Calculated properties

RaBi2O6 (P-31m)
functional: PBEsol
conventional cell volume (9 atoms): 162.0 Å³
volume per atom: 18.00 Å³

TaGaOBr2Cl2 (P1, no. 1)
functional: rev-vdW-DF2
conventional cell volume: 346.0 Å³
number of atoms in the cell: 14
volume per atom: 24.71 Å³

tantalum molybdenum nitride TaMo3N2 (C2/m, no. 12)
functional: LDA
conventional cell volume (Z = 4): 285.5 Å³

Bi6Se4S2Te3 (Cm)
functional: rev-vdW-DF2
conventional cell volume: 904.7 Å³
number of formula units Z: 2

lutetium gold oxide Lu3AuO6 (P-1, no. 2)
functional: r²SCAN
conventional cell volume (Z = 1): 129.7 Å³

gallium aluminum arsenide Ga2AlAs3 (I-4m2, no. 119)
functional: PW91
conventional cell volume: 283.8 Å³
number of atoms in the cell: 12

BeCu2SnSeS3 (P1)
functional: r²SCAN
conventional cell volume: 152.9 Å³
number of formula units Z: 1

InAl2P2Sb (I-4m2, no. 119)
functional: BEEF-vdW
conventional cell volume (12 atoms): 308.7 Å³

CsNaZrCl6 (P-31c)
functional: r2SCAN+rVV10
conventional cell volume (18 atoms): 611.5 Å³

Fe-Co-Pd compound Fe2CoPd (I4/mmm, no. 139)
functional: PET-OMat-S (machine-learned potential)
conventional cell volume: 101.5 Å³
number of atoms in the cell: 8

MoNiGe4 (R-3m)
functional: PBEsol
conventional cell volume (hexagonal axes): 292.4 Å³
number of atoms in the cell: 18
volume per atom: 16.24 Å³

MgCdSnGeO6 (R3, no. 146)
functional: PBEsol
conventional cell volume (hexagonal axes): 341.1 Å³
number of formula units Z: 3

Co3Pt (Pm-3m)
functional: r²SCAN
conventional cell volume: 48.96 Å³
number of atoms in the cell: 4

Y2PtAg (P4/mmm)
functional: r²SCAN
conventional cell volume (Z = 1): 89.64 Å³
volume per atom: 22.41 Å³

Ta3PdPt2 (P4/mmm)
functional: r²SCAN
conventional cell volume (Z = 1): 96.60 Å³

copper aluminum oxide CuAlO2 (P4mm, no. 99)
functional: LDA
conventional cell volume (4 atoms): 40.22 Å³